Computed values

Calculations on monoclinic CuMgP₄O₁₂ [C2/c, #15] with r2SCAN+U yield a cell volume (72 atoms) of 838.8 Å³. With SevenNet-l3i5 (machine-learned potential), we obtain for AuSn8Sb [C222] a cell volume of 563.6 Å³ and a number of formula units Z of 2.